Computed values

Calculations on AgAc₂O₄ (#139) with r2SCAN yield an energy above the convex hull of 0.0 meV atom⁻¹, a cohesive energy (E_coh) of 5.75 eV atom⁻¹, a N(EF) of 0.08 per eV per atom, an unrenormalized Sommerfeld coefficient γ0 of 1.33 mJ/(mol K²), a volumetric mass density of 8.94 g/cm3 and a ΔHf (incl. SOC) of -2.702 eV atom⁻¹.
With r2SCAN, we obtain for La2Rh3AgSn4 (P-4m2) an energy above the convex hull of 39 meV atom⁻¹, a cohesive energy (E_coh) of 4.72 eV atom⁻¹, a N(EF) of 0.67 per eV per atom, an unrenormalized Sommerfeld coefficient γ0 of 15.8 mJ/(mol K²), a volumetric mass density of 8.63 g/cm3 and a ΔHf (incl. SOC) of -0.707 eV atom⁻¹.